Calculated properties

MgNi12Si3 in #123 by r2SCAN meta-GGA (remark: another spin order may be lower) -> total magnetic moment per formula unit 2.38 μB
NbGaMnO5 in #15 by PBE+U -> net moment 0.00 μB/formula unit
NaSiBO4 in #147 by r2SCAN+U -> magnetic moment 0.00 μB/formula unit
Ga2Ir2Fe2VZr in #115 by r2SCAN meta-GGA (remark: another spin order may be lower) -> total magnetic moment 1.35 μB/formula unit
MnCu2SiS4 in #121 by SCAN (remark: other calculations of this phase find no net moment) -> net magnetic moment 5.00 μB per formula unit
Pd2RuO6 in #162 by DFT-LDA (remark: another spin order may be lower) -> net moment 1.79 μB per formula unit
BiPbCsF6 in #11 by r2SCAN meta-GGA -> magnetic moment 0.00 μB/formula unit
Sc3Zr5Ti in P-62m by r2SCAN meta-GGA (remark: the magnetic order is undecided) -> net moment per formula unit 0.00 μB
Ru3Hf3Ge2Sb in #189 by r2SCAN meta-GGA -> total magnetic moment per formula unit 0.00 μB
wurtzite BAs by r2SCAN meta-GGA -> total magnetic moment 0.00 μB/formula unit
Cs2VPbCl6 in Fm-3m by revPBE (remark: other calculations of this phase find no net moment) -> net moment 3.0 μB per formula unit
NbCuO3 in #12 by DFT (PBEsol) -> net moment per formula unit 0.00 μB